DFT results

When SrP₂ in P2₁/m is calculated with r2SCAN, the nearest neighbours (P–P) is 2.24 Å and the nearest neighbours (Sr–P) is 3.07 Å.
We ran r2SCAN on FeNi₁₅Zn₄ in P4/mmm and found that its nearest neighbours (Fe–Ni) is 2.47 Å, its nearest neighbours (Ni–Ni) is 2.47 Å and its nearest neighbours (Ni–Zn) is 2.49 Å.
When ZrIrPdZn in I-4m2 is calculated with r2SCAN, the nearest neighbours (Ir–Zn) is 2.77 Å, the nearest neighbours (Zr–Ir) is 2.77 Å and the nearest neighbours (Zr–Pd) is 2.77 Å.
We ran r2SCAN+U on LiBa₂PuO₆ in Fm3̄m and found that its nearest neighbours (Pu–O) is 2.00 Å, its nearest neighbours (Li–O) is 2.17 Å and its nearest neighbours (Ba–O) is 2.95 Å.
When Ca₂Ag₂Ga₃ in C2/m is calculated with r2SCAN, the nearest neighbours (Ga–Ga) is 2.62 Å, the nearest neighbours (Ag–Ga) is 2.72 Å and the nearest neighbours (Ca–Ag) is 3.06 Å.
When ZrVMo₁₄ in Cmmm is calculated with r2SCAN, the nearest neighbours (Mo–Mo) is 2.69 Å, the nearest neighbours (V–Mo) is 2.74 Å and the nearest neighbours (Zr–Mo) is 2.74 Å.
We ran r2SCAN+rVV10 on Rb₄Au₂BiP in Amm2 and found that its nearest neighbours (Au–P) is 2.38 Å, its nearest neighbours (Au–Bi) is 2.75 Å, its nearest neighbours (Rb–Rb) is 3.46 Å and its nearest neighbours (Rb–P) is 3.55 Å.
We ran r2SCAN+U+rVV10 on CsMoH₂Cl₈ in P1̄ and found that its nearest neighbours (H–Cl) is 1.31 Å, its nearest neighbours (Mo–Cl) is 2.32 Å and its nearest neighbours (Cs–Cl) is 3.57 Å.
When Ba₃GaBi in C2/m is calculated with r2SCAN+rVV10, the nearest neighbours (Ga–Ga) is 2.87 Å, the nearest neighbours (Ba–Ga) is 3.27 Å, the nearest neighbours (Ba–Bi) is 3.53 Å and the nearest neighbours (Ba–Ba) is 3.57 Å.
We ran r2SCAN on Fe₅Ga₃ in Cmmm and found that its nearest neighbours (Fe–Ga) is 2.52 Å and its nearest neighbours (Fe–Fe) is 2.57 Å.
When C₆H₈BrN in Pnma is calculated with r2SCAN+rVV10, the nearest neighbours (H–N) is 1.05 Å, the nearest neighbours (C–H) is 1.08 Å, the nearest neighbours (C–C) is 1.38 Å and the nearest neighbours (H–Br) is 2.10 Å.
We ran r2SCAN+rVV10 on C₄H₄BrCu₃N₆ in P1̄ and found that its nearest neighbours (C–H) is 1.08 Å, its nearest neighbours (C–N) is 1.32 Å, its nearest neighbours (Cu–N) is 1.86 Å and its nearest neighbours (Cu–Br) is 2.50 Å.
When YPd₅Si in P4/mmm is calculated with r2SCAN, the nearest neighbours (Pd–Si) is 2.45 Å and the nearest neighbours (Y–Pd) is 2.84 Å.
We ran r2SCAN+rVV10 on Ca₄Sb₂S in I4/mmm and found that its nearest neighbours (Ca–S) is 2.56 Å and its nearest neighbours (Ca–Sb) is 3.09 Å.
When La₃CO₂ in Fddd is calculated with r2SCAN, the nearest neighbours (La–O) is 2.58 Å and the nearest neighbours (La–C) is 2.61 Å.
We ran r2SCAN on PrRuO3 in Pnma and found that its nearest neighbours (Ru–O) is 2.02 Å and its nearest neighbours (Pr–O) is 2.38 Å.